Calculated properties

MgTiCuZn [F-43m], at 15 GPa / PET-OMat-S (machine-learned potential) (remark: without LO-TO splitting) / highest Γ-point phonon frequency: 338 cm-1
Al6Te2Se3S [P3m1, #156], -1% biaxial strain in the (0001) plane / HSEsol / calculated direct gap Eg,dir: 2.180 eV / hole conductivity effective mass (directional harmonic mean): 0.311 m₀
Na2Pb(BO3)2(0001) surface [R-3, #148] / DFT-r2SCAN / E_surf: 0.40 J m-2
rubidium perchlorate (RbClO4) [P2_1/m, #11], (001)-oriented surface / r2SCAN+rVV10 (remark: about 0.4 eV more on a face of like energy) / surface ionisation energy I at the semilocal level: 7.42 eV / semilocal electron affinity χ = E_vac − EC: 0.81 eV
As2SeS2 [P21/c], at 300 K / r2SCAN+rVV10 / median heat-carrier speed in the most thermally conductive direction: 1.6 km/s / median heat-carrier lifetime in the most thermally conductive direction: 16 ps
MgZr3O (magnesium zirconium oxide) [Pm-3m, #221] / MACE-MPA-0 (machine-learned potential) (remark: without LO-TO splitting) / highest Γ-point phonon frequency: 423 cm-1
ZnMnIn4S8 [Cm], at 300 K / r2SCAN+rVV10 / median mean free path of heat-carrying phonons: 47 nm / median group velocity of heat-carrying phonons: 2.2 km/s / median heat-carrier lifetime: 22 ps
tritin tetroxide (Sn3O4) [Pbam, #55], free holes / HSE06 with spin–orbit coupling / thermoelectric power (TEP) at 900 K with doping of 1e+18 per cubic centimetre: 679 μV K⁻¹ / thermoelectric power (TEP) at 900 K with doping of 1e+19 per cubic centimetre: 481 μV K⁻¹ / thermoelectric power (TEP) at 900 K with doping of 1e+20 per cubic centimetre: 285 μV K⁻¹ / thermoelectric power (TEP) at 900 K with doping of 1e+21 per cubic centimetre: 106 μV K⁻¹
amorphous Si94Zr6 oxynitride with 28% N / r2SCAN+rVV10 (remark: a learned potential made the glass) / mass density ρm: 2.69 g cm⁻³
BaSc2Si3O10 [P21/m], neutral Si vacancy, site 4f at 0.3 0.55 0.71, Si-rich / DFT-r2SCAN / formation enthalpy: 12.69 eV
RbInGeTe3 [Cmcm, #63] / r2SCAN+rVV10 / hull distance: 67 meV atom⁻¹ / crystal binding energy relative to isolated atoms: 3.06 eV/atom / crystallographic density Dx: 5.30 g cm⁻³ / DFT+SOC formation energy: -0.548 eV/atom
Ni2SnP (nickel tin phosphide) [Pnma, #62] / DFT-r2SCAN / D(EF) with spin-orbit interaction: 0.30 per eV per atom
intermetallic Fe2CoZn [P4/mmm, #123] / DFT-r2SCAN / 3d-projected local density of states at the Fermi level per eV per iron atom: 0.46 / 3d-projected local density of states at the Fermi level per eV per cobalt atom: 0.38 / 3d-projected local density of states at the Fermi level per eV per zinc atom: 0.010
Ba2LaAlSe5 (barium lanthanum aluminum selenide) [Cmc2_1, #36] / r2SCAN+rVV10 shifted to the HSE06 gap / calculated E_onset − Eg: 0.26 eV / optical absorption edge at 10 μm⁻¹ (direct transitions only): 3.81 eV / direct-transition absorption coefficient α(589 nm): 0.00 per μm / theoretical maximum power conversion efficiency of a 0.5 μm thick solar cell from direct absorption: 9.3 %
pyroxene CaCoGe2O6 / r2SCAN+U / Ca RMS displacement per axis at 0 K: 0.048 Å / Co RMS displacement per axis at 0 K: 0.041 Å / Ge RMS displacement per axis at 0 K: 0.035 Å / O RMS displacement per axis at 0 K: 0.057 Å
Au2CrO2 [P-3m1], +0.5% biaxial strain in the (0001) plane / DFT-HSE06 (remark: without LO-TO splitting) / highest Γ-point phonon frequency: 599 cm-1
La3MoO7 (lanthanum molybdenum oxide) [P2_12_12_1, #19], La–Mo antisite pair, charge: 0 / r2SCAN+U / defect formation energy E_form of a closely spaced antisite pair: 2.47 eV
Ga(CO3)F [P21] / r2SCAN+rVV10 / magnetic moment per atom: 0.00 μB per atom
CuInTe2(001)/LaP(100) interface / r2SCAN+rVV10 with HSE06 band edges / valence band lineup (CuInTe2 measured from LaP): 0.389 eV / conduction band lineup (CuInTe2 measured from LaP): 1.15 eV
C14H8Ag2N8 [P-1], holes / r2SCAN with spin–orbit coupling / thermoelectric power (TEP) at 900 K with doping of 1e+18 per cubic centimetre: 781 μV K⁻¹ / thermoelectric power (TEP) at 900 K with doping of 1e+19 per cubic centimetre: 582 μV K⁻¹ / thermoelectric power (TEP) at 900 K with doping of 1e+20 per cubic centimetre: 384 μV K⁻¹ / thermoelectric power (TEP) at 900 K with doping of 1e+21 per cubic centimetre: 182 μV K⁻¹
La3TaSe7 (lanthanum tantalum selenide) [Cmcm, #63] / DFT-r2SCAN / formation enthalpy: -1.81 eV/atom
EuCrAmZrO6 [F-43m, #216] / r2SCAN+U (remark: One compound that might be among its lowest competing phases, EuCr4Am3O12 (structure by analogy, space group Pm, with 20 atoms in its primitive cell), went uncalculated, so the energy above the hull may be too low) / hull distance: 93 meV atom⁻¹
PdAg9Au2 [P4/mmm] / DFT-r2SCAN / D(EF) with spin-orbit interaction: 0.22 per eV per atom
intermetallic TmAl2 [Fd-3m, #227] / DFT-PBEsol / atomic volume: 19.6 Å³/atom
As2Se2S [C2/m, #12], Se-on-As antisite, site 4i at 0.11 0 0.42 / r2SCAN+rVV10 with HSE06 band edges / no-phonon line energy for electron trapping by the defect in charge state -2: 0.57 eV / Franck-Condon shift dFC for capture of an electron by a center of charge -2: 0.36 eV / mean phonon energy of the q → q − 1 electron-capture transition with q = -2: 18 meV / lower bound to the Huang-Rhys S factor for electron capture at a centre in charge state -2: 19.9 / classical NMP barrier (e⁻ capture, initial charge state -2): 0.03 eV
CdAlSbS [R3m, #160], O on the Sb site, in the growth that favours it most / r2SCAN+rVV10 with HSE06 band edges / energy of formation for net charge +1 with the electron chemical potential at the VBM: 2.12 eV / energy of formation for net charge 0 with the electron chemical potential at the VBM: 3.09 eV / energy of formation for net charge -1 with the electron chemical potential at the VBM: 3.84 eV
mercury (Hg) [P6/mmm, #191], (21-31)-oriented surface, outermost layer Hg, subsurface Hg and Hg / DFT-r2SCAN / E_surf: 0.22 J m-2
C26H22Br2N2O2 [P-1, #2] / DFT-HSE06 / calculated minimum direct band gap: 2.84 eV / calculated Eg (with SOC): 2.75 eV
RbHg2UCl6 [P-3m1] / r2SCAN+rVV10 shifted to the HSE06 gap / calculated E_onset − Eg: 0.21 eV / optical absorption edge at 10 μm⁻¹ (direct transitions only): 3.73 eV / direct-transition absorption coefficient α(589 nm): 0.00 per μm / theoretical maximum power conversion efficiency of a 0.5 μm thick solar cell from direct absorption: 9.5 %
Yb2RhRuO6 (ytterbium rhodium ruthenium oxide) [C2/m, #12] / DFT-r2SCAN / magnitude of the Yb spin magnetic moment with spin-orbit coupling: 0.56 μ_B / magnitude of the Ru spin magnetic moment with spin-orbit coupling: 0.90 μ_B / net spin moment with SOC: 2.79 μB per formula unit
Rb2NiH4 (rubidium nickel hydride) [I4/mmm, #139] / PET-OMat-S (machine-learned potential) / Hill-averaged shear modulus GH: 6.64 GPa / Young's modulus (Voigt–Reuss–Hill average): 17.15 GPa / C11: 21.14 GPa / C12: 10.59 GPa / C13: 7.81 GPa / C33: 29.49 GPa
Bi5Ru2O12 (bismuth ruthenium oxide) [C2/m, #12], neutral Bi vacancy / DFT-r2SCAN / change in total cell magnetization due to one vacancy: 0.96 μ_B